Computed values

the Ti-Nb-Mn-Co compound TiNbMnCo (P4mm, no. 99) was studied in r²SCAN, where its magnitude of the Nb quadrupole coupling constant equals 19.2 MHz, its frequency of the uppermost Nb NQR line equals 3.19 MHz, its electric field gradient V_zz at Mn equals 0.63 ×10²¹ V/m², its EFG asymmetry parameter η at the Mn site equals 0.00, its magnitude of the Mn quadrupole coupling constant equals 5.04 MHz and its frequency of the uppermost Mn NQR line equals 1.51 MHz.
Within r²SCANh, CdGa18P18S (R3, no. 146) is found to have a total magnetic moment per atom of 0.0 μB/atom.
BaO4SiSr (P2_12_12_1, no. 19) was studied in r²SCAN (remark: signs depend on the cell's orientation), where its piezoelectric polarisation per unit strain, e14 equals -0.12 C m⁻², its piezoelectric polarisation per unit strain, e25 equals -0.04 C m⁻² and its piezoelectric polarisation per unit strain, e36 equals -0.03 C m⁻².
Rb2WBr6 (C2/m) was studied in r²SCAN+U+rVV10 shifted to the HSE06 gap, where its index of refraction at 589 nm along a principal axis tilted 20° from a equals 2.28, its b-axis refractive index at 589 nm equals 2.36 and its refractive index at 15° from [001] at a wavelength of 589 nm equals 2.48.